Computed values

SrWON<sub>2</sub> (space group #29) by r²SCAN -> cell volume V 260.2 Å³, number of formula units Z 4
Ra<sub>2</sub>GdBiO<sub>6</sub> (space group #148) by r²SCAN -> volume of the conventional unit cell (hexagonal axes, Z = 3) 501.0 Å³